First-principles data

AlZnScLa (F-43m) by r²SCAN => n(Zn 3d) per atom summed over filled states 10, DOS-weighted average of E − E<sub>F</sub> over occupied Zn 3d states -7.18 eV, n(Al 3p) per atom summed over filled states 2.5, DOS-weighted average of E − E<sub>F</sub> over occupied Al 3p states -1.71 eV
BaAg5In (I-4m2) by r²SCAN => worst-axis resistivity scaling figure of merit ρ<sub>0</sub> × λ 21.7 ×10⁻¹⁶ Ω m²
Mg<sub>2</sub>SrP<sub>2</sub> (P-3m1) by AFQMC on cohesion (against r2SCAN+rVV10) => auxiliary-field quantum Monte Carlo correction to the cohesive energy -0.18 eV per atom
CdNa<sub>2</sub>GeSeS<sub>3</sub> (Cm) by HSE06 => calculated band gap 3.0 eV
MgTeO<sub>4</sub> (P2/c), magnesium monovacancy, in equilibrium with the competing phases the host would decompose into by r2SCAN with HSE06 band edges (remark: further charges may be stable) => defect formation energy of the +3 charge state for E<sub>F</sub> at the valence band edge 3.17 eV, defect formation energy of the +2 charge state for E<sub>F</sub> at the valence band edge 3.60 eV, defect formation energy of the +1 charge state for E<sub>F</sub> at the valence band edge 4.62 eV, defect formation energy of the -1 charge state for E<sub>F</sub> at the valence band edge 6.36 eV, defect formation energy of the -2 charge state for E<sub>F</sub> at the valence band edge 8.38 eV
Co<sub>6</sub>BaAs<sub>2</sub> (P4/mmm) by PBEsol+DMFT => largest screened d-shell local moment in the paramagnetic phase 1.097 μB, highest instantaneous on-site magnetic moment of the d electrons 1.661 μB, quasi-particle mass in units of the bare band mass 2.415
CoB (Pnma), dilute-limit Bi incorporation by r²SCAN => solution energy of Bi 8.96 eV, bismuth solution energy E<sub>sol</sub> at saturation 8.96 eV, volume change per Bi solute atom 15.9 Å³
NbGa<sub>3</sub>Sr<sub>3</sub>Si<sub>2</sub>O<sub>14</sub> (P321) by HSE06 => lattice thermal conductivity (LTC) along the highest-LTC direction, HSE06-BTE, 300 K 2.02 W/mK
PtRh<sub>4</sub>Ta<sub>5</sub> (P4/mmm) by r²SCAN => nearest-neighbour bond length d(Ta–Rh) 2.77 angstrom, nearest-neighbour spacing d(Pt–Pt) 2.84 angstrom
CrCaO<sub>3</sub> (P-1) by r2SCAN+U => E<sub>form</sub> -2.6 eV per atom
NiCs<sub>2</sub>P<sub>2</sub>S<sub>6</sub> (P2<sub>1</sub>/c), temperature: 300 K by r2SCAN+rVV10 => κ-weighted median phonon group velocity for transport along the most conductive direction 1.5 km/s, median phonon scattering time for heat-carrying modes in the direction of best heat conduction 5.8 ps
Ta<sub>2</sub>Si<sub>3</sub>C<sub>4</sub>Ge (I-4m2), (110)-plane biaxial strain: -3% by PET-OMat-S (machine-learned potential) => lowest Γ-point phonon frequency excluding acoustic modes (imaginary reported as negative) 51.79 cm-1
CaAgRhH6 (F-43m) by PET-OMAD-S (machine-learned potential) => lowest Γ-point phonon frequency excluding acoustic modes (imaginary reported as negative) 81.86 cm-1
a-Al<sub>0.65</sub>Si<sub>0.35</sub>O<sub>1.117</sub>N<sub>0.372</sub> by r2SCAN+rVV10 (remark: a learned potential made the glass; this method failed its lab check; its conductivities tend to be low) => 100 K thermal conductivity by the Allen-Feldman (AF) method 0.516 W/mK, 150 K thermal conductivity by the Allen-Feldman (AF) method 0.808 W/mK, 200 K thermal conductivity by the Allen-Feldman (AF) method 1.03 W/mK, 250 K thermal conductivity by the Allen-Feldman (AF) method 1.19 W/mK, 400 K thermal conductivity by the Allen-Feldman (AF) method 1.47 W/mK, 500 K thermal conductivity by the Allen-Feldman (AF) method 1.57 W/mK
half-Heusler SnNiZr, conduction electrons by HSE06+SOC => S (900 K, doping 1e+18 cm⁻³) -159 μV/K, S (900 K, doping 1e+19 cm⁻³) -312 μV/K, S (900 K, doping 1e+20 cm⁻³) -269 μV/K, S (900 K, doping 1e+21 cm⁻³) -105 μV/K
Ni<sub>3</sub>Co<sub>2</sub> (P4<sub>1</sub>32) by r²SCAN => volume per atom 11 Å^3/atom